Computed values

According to DFT (r2SCAN), Ca$_{3}$MgC$_{8}$ [Immm] (remark: doubtful: the cell and its end members may not have kept one structure) has an energy of mixing from MgC2 and CaC2 in the P42/mnm structure of 32.79 meV/atom.